Computed values

AlAsO₄ (I4₁md, No. 109) by DFT (r2SCAN) → unit cell volume 215.3 Å³, number of formula units Z 4
vacancy-ordered double perovskite Cs₂PdBr₆ by PET-OMAD-S (machine-learned potential) → unit cell volume 1180 Å³, number of atoms in the cell 36